Computed values

According to HSE06+D3, FeGa2S5 in Pmn21 has a largest atomic moment of 3.51 μB and a magnetisation of 0.29 T.
According to r²SCAN, interstitial hydrogen neighboring an yttrium-for-aluminum substitution (H_i–Y_Al) in wurtzite aluminium nitride has a metastable transition level above valence band (+1/0) of 3.94 eV and a metastable transition level above valence band (0/-1) of 1.63 eV.
At the r2SCAN+rVV10 level, C8H16Au2N8Pt in P-1 shows an elastic constant (C11) of 35.7 GPa, an elastic constant (C12) of 12.2 GPa, an elastic constant (C13) of 9.3 GPa, an elastic constant (C22) of 42.4 GPa, an elastic constant (C23) of 8.8 GPa and an elastic constant (C33) of 27.2 GPa.
According to HSE, Sn on Al's site in Al4SnO7 in Pmn21 (site 4b at 0.24 0.67 0.01) has a transition level above valence band (+1/-1) of 2.67 eV and a transition level below conduction band (+1/-1) of 2.00 eV.